Task: estimate the r²SCAN result for Sr$_5$Pb$_3$F (space group I4/mcm, no. 140).
Answer: elastic stiffness constant C$_{11}$ 60.5 GPa, elastic stiffness constant C$_{12}$ 16.3 GPa, elastic stiffness constant C$_{13}$ 21.8 GPa, elastic stiffness constant C$_{33}$ 46.3 GPa, elastic stiffness constant C$_{44}$ 25.4 GPa and elastic stiffness constant C$_{66}$ 24.1 GPa

Q: What does r²SCAN give for Lu$_3$TlC (space group Pm$\bar{3}$m, no. 221)?
A: The elastic stiffness constant C$_{11}$ is 214 GPa, the elastic stiffness constant C$_{12}$ is 34.2 GPa and the elastic stiffness constant C$_{44}$ is 77.1 GPa.

Q: What does r²SCAN give for CrRu$_3$Ga$_2$ (space group P4/mmm, no. 123)?
A: The elastic stiffness constant C$_{11}$ is 355 GPa, the elastic stiffness constant C$_{12}$ is 159 GPa, the elastic stiffness constant C$_{13}$ is 169 GPa, the elastic stiffness constant C$_{33}$ is 343 GPa, the elastic stiffness constant C$_{44}$ is 136 GPa and the elastic stiffness constant C$_{66}$ is 135 GPa.

Q: What does r²SCAN give for ZnIn$_8$ (space group I4/mmm, no. 139)?
A: The elastic stiffness constant C$_{11}$ is 54.2 GPa, the elastic stiffness constant C$_{12}$ is 40.9 GPa, the elastic stiffness constant C$_{13}$ is 38.6 GPa, the elastic stiffness constant C$_{33}$ is 55.5 GPa, the elastic stiffness constant C$_{44}$ is 6.7 GPa and the elastic stiffness constant C$_{66}$ is 3.9 GPa.

Q: What does r²SCAN give for Sr$_2$ScPt$_4$Ge$_3$ (space group P$\bar{4}$m2, no. 115)?
A: The elastic stiffness constant C$_{11}$ is 152 GPa, the elastic stiffness constant C$_{12}$ is 60.2 GPa, the elastic stiffness constant C$_{13}$ is 98.2 GPa, the elastic stiffness constant C$_{33}$ is 159 GPa, the elastic stiffness constant C$_{44}$ is 42.2 GPa and the elastic stiffness constant C$_{66}$ is 17.9 GPa.

Q: What does r²SCAN give for La6Mg5In (space group Cmmm)?
A: The elastic stiffness constant C$_{44}$ is 36.5 GPa, the elastic stiffness constant C$_{55}$ is 36.5 GPa and the elastic stiffness constant C$_{66}$ is 8.6 GPa.

Q: What does r²SCAN give for Sc$_2$CuZn$_2$ (space group C2/m, no. 12)?
A: The elastic stiffness constant C$_{46}$ is 13.1 GPa.

Q: What does r²SCAN give for YCuAuGa$_2$ (space group P4/nmm, no. 129)?
A: The elastic stiffness constant C$_{11}$ is 160 GPa, the elastic stiffness constant C$_{12}$ is 63.2 GPa, the elastic stiffness constant C$_{13}$ is 92.3 GPa, the elastic stiffness constant C$_{33}$ is 150 GPa, the elastic stiffness constant C$_{44}$ is 50.1 GPa and the elastic stiffness constant C$_{66}$ is 33.3 GPa.

Q: What does r²SCAN give for Hf4MoPd3 (space group P4/mmm)?
A: The elastic stiffness constant C$_{11}$ is 207 GPa, the elastic stiffness constant C$_{12}$ is 134 GPa, the elastic stiffness constant C$_{13}$ is 141 GPa, the elastic stiffness constant C$_{33}$ is 199 GPa, the elastic stiffness constant C$_{44}$ is 46.5 GPa and the elastic stiffness constant C$_{66}$ is 48.6 GPa.

Task: estimate the r²SCAN+rVV10 and r²SCAN result for CuGaTeSe (space group Cc, no. 9).
Answer: elastic stiffness constant C$_{44}$ 41.1 GPa, elastic stiffness constant C$_{55}$ 41.3 GPa, elastic stiffness constant C$_{66}$ 19.1 GPa, elastic stiffness constant C$_{15}$ -0.5 GPa, elastic stiffness constant C$_{25}$ 0.8 GPa and elastic stiffness constant C$_{35}$ -0.3 GPa

Task: estimate the r²SCAN result for SrCu2O4 (space group I41/a).
Answer: elastic stiffness constant C$_{11}$ 166 GPa, elastic stiffness constant C$_{12}$ 71.6 GPa, elastic stiffness constant C$_{13}$ 92.0 GPa, elastic stiffness constant C$_{33}$ 331 GPa, elastic stiffness constant C$_{44}$ 49.1 GPa and elastic stiffness constant C$_{66}$ 34.6 GPa

Q: What does r²SCAN+rVV10 give for C4H6S4 (space group P21/c)?
A: The elastic stiffness constant C$_{46}$ is -4.2 GPa.

Task: estimate the r²SCAN result for SrGe(AsO$_4$)$_2$ (space group C2/m, no. 12).
Answer: elastic stiffness constant C$_{11}$ 115 GPa, elastic stiffness constant C$_{12}$ 58.9 GPa, elastic stiffness constant C$_{13}$ 29.9 GPa, elastic stiffness constant C$_{22}$ 242 GPa, elastic stiffness constant C$_{23}$ 47.7 GPa and elastic stiffness constant C$_{33}$ 120 GPa

Q: What does r²SCAN give for BaLa$_2$Ga$_6$ (space group P6/mmm, no. 191)?
A: The elastic stiffness constant C$_{11}$ is 135 GPa, the elastic stiffness constant C$_{12}$ is 33.8 GPa, the elastic stiffness constant C$_{13}$ is 28.3 GPa, the elastic stiffness constant C$_{33}$ is 101 GPa and the elastic stiffness constant C$_{44}$ is 43.2 GPa.

Q: What does r²SCAN give for InO2H (space group Pnnm)?
A: The elastic stiffness constant C$_{44}$ is 57.8 GPa, the elastic stiffness constant C$_{55}$ is 64.1 GPa and the elastic stiffness constant C$_{66}$ is 109 GPa.

Task: estimate the r²SCAN result for ThTc$_2$Si$_2$ (space group I4/mmm, no. 139).
Answer: elastic stiffness constant C$_{11}$ 181 GPa, elastic stiffness constant C$_{12}$ 167 GPa, elastic stiffness constant C$_{13}$ 135 GPa, elastic stiffness constant C$_{33}$ 185 GPa, elastic stiffness constant C$_{44}$ 53.9 GPa and elastic stiffness constant C$_{66}$ 58.1 GPa